Simulation summary

quaternary Heusler CoCrFeGa in F-43m
functional: SCAN
remark: doubtful: the cells may be in different spin or electronic states, so their differences needn't come from the stated change
magnetic moment: 3.68 μB per formula unit